* RuSi in Immm: r²SCAN Drude plasma frequency 4.2 eV, rms electron speed at EF 0.49 ×10⁶ m/s, logarithmic average phonon frequency ω_log 23 meV, ħω̄_2 26 meV, EPC constant λ × second moment of the phonon energy ⟨ω²⟩ 210 meV², phonon energy at which the cumulative electron-phonon coupling λ(ω) reaches half its total 22 meV